Simulation summary

compound	symmetry	theory	unit cell volume (hexagonal axes, Z = 3) [Å³]
AgZn2Al2	R-3m	r2SCAN meta-GGA	233.6